Calculated properties

## tetragonal TiIrCuAl6 (P4mm, no. 99)
MVS results
density of states within about 0.4 eV of the Fermi energy: 0.392 states/eV per atom

## tetragonal Hf2TaVCr8 (P-4m2, no. 115)
AM05 results
density of states within about 0.4 eV of the Fermi energy: 0.798 states/eV per atom

## trigonal SnSi3C2Ge2 (P3m1, no. 156), neutral V_Sn (site 2 of 2), supercell of 48 atoms
rev-vdW-DF2 results
density of states within about 0.4 eV of the Fermi energy: 0.166 states/eV per atom

## cubic K2TaSnO6 (Fm-3m, no. 225), Ge_Sn, 1-in-4 replacement
HISS results
density of states within about 0.4 eV of the Fermi energy: 0.386 states/eV per atom

## monoclinic Zr6Al2GaC3 (C2/m, no. 12), (001)-plane biaxial strain: -3%, cell clamped out of plane
MS0 results
density of states within about 0.4 eV of the Fermi energy: 0.376 states/eV per atom

## trigonal Pd2Ge (P31m, no. 157)
rev-vdW-DF2 results
density of states within about 0.4 eV of the Fermi energy: 0.238 states/eV per atom

## orthorhombic Au8CuAgIn2 (Pmmm, no. 47), m/n superlattice, m = 1, n = 1
WC results
density of states within about 0.4 eV of the Fermi energy: 0.306 states/eV per atom

## trigonal HfZr4NbN6 (P3m1, no. 156), H_N (site 6 of 6), 1-in-18 replacement
HSE03 results
density of states within about 0.4 eV of the Fermi energy: 0.266 states/eV per atom

## TaW4MoAs6 (P3m1), -1.6% uniaxial strain along [0001]
v2-sregTM results
density of states within about 0.4 eV of the Fermi energy: 0.951 states/eV per atom

## Nb2W8Mo (C2/m)
DFT-r2SCAN results
density of states within about 0.4 eV of the Fermi energy: 0.392 states/eV per atom

## orthorhombic Hf4C3S (Cmmm, no. 65)
mBEEF results
density of states within about 0.4 eV of the Fermi energy: 0.237 states/eV per atom

## Au2PbSb2 (C2/m)
AM05 results
density of states within about 0.4 eV of the Fermi energy: 0.491 states/eV per atom

## tetragonal FeNi9Cu2 (P4/mmm, no. 123), uniaxial [001] strain of +2.4%, laterally clamped
DFT-PBEsol results
density of states within about 0.4 eV of the Fermi energy: 1.210 states/eV per atom
near-E_F spin polarization: -50.54 %
largest single-site spin moment (m_max): 2.751 μB
strain energy: 5.213 meV atom⁻¹
axial stress under uniaxial loading (tensile positive): 6.471 GPa

## tetragonal Mg14InGa (P4/mmm, no. 123)
DFT-PBEsol results
remark: doubtful
density of states within about 0.4 eV of the Fermi energy: 0.386 states/eV per atom

## tetragonal Pd4CuAgSn2 (P4/nmm, no. 129)
TPSS results
density of states within about 0.4 eV of the Fermi energy: 0.400 states/eV per atom

## Cr2B (I4/mcm), Cl substituting for B, 12.5% Cl
PBEsol+U results
density of states within about 0.4 eV of the Fermi energy: 0.800 states/eV per atom

## Mo2Sn2PtS10 (P-3m1)
LAK results
density of states within about 0.4 eV of the Fermi energy: 0.243 states/eV per atom
near-E_F spin polarization: -14.76 %
largest single-site spin moment (m_max): 0.157 μB

## hexagonal TiW2N3 (P63mc, no. 186)
DFT-r2SCAN results
density of states within about 0.4 eV of the Fermi energy: 0.511 states/eV per atom

## monoclinic La3Y2LuSe3S3 (Cm, no. 8)
DFT-r2SCAN results
density of states within about 0.4 eV of the Fermi energy: 0.438 states/eV per atom
maximum zone-centre vibrational frequency of the computational cell: 294.0 cm^-1
energy of mixing ΔE_mix (reference states: LaYSeS and LaLuSeS, both in space group R3m): 1.364 meV atom⁻¹

## tetragonal Mn4VFeAl2 (P4/mmm, no. 123)
DFT (LDA) results
density of states within about 0.4 eV of the Fermi energy: 0.985 states/eV per atom
near-E_F spin polarization: -22.25 %
largest single-site spin moment (m_max): 1.533 μB

## hexagonal WMn2 (P63/mmc, no. 194), Fe_Mn (site 1 of 2), 1-in-24 replacement
DFT-r2SCAN results
density of states within about 0.4 eV of the Fermi energy: 1.182 states/eV per atom

## orthorhombic NbVIr2O8 (Immm, no. 71)
DFT-PBEsol results
density of states within about 0.4 eV of the Fermi energy: 0.416 states/eV per atom
near-E_F spin polarization: 24.15 %
Voigt–Reuss–Hill shear modulus: 87.78 GPa
isotropic Young's modulus in the Voigt–Reuss–Hill (VRH) scheme: 237.2 GPa
largest single-site spin moment (m_max): 0.781 μB
Poisson's ratio (Voigt–Reuss–Hill average): 0.351

## rhombohedral Fe3Co5 (R-3m, no. 166), neutral B_i, supercell of 32 atoms
DFT-r2SCAN results
density of states within about 0.4 eV of the Fermi energy: 0.611 states/eV per atom
near-E_F spin polarization: -55.60 %
net spin magnetic moment per cell: 70.31 μB
largest single-site spin moment (m_max): 3.062 μB

## monoclinic TaNbGe4 (C2/m, no. 12), neutral V_Ge (next to 5 Ge, 3 Nb and 2 Ta), supercell of 48 atoms
r²SCAN+SOC results
density of states within about 0.4 eV of the Fermi energy: 0.363 states/eV per atom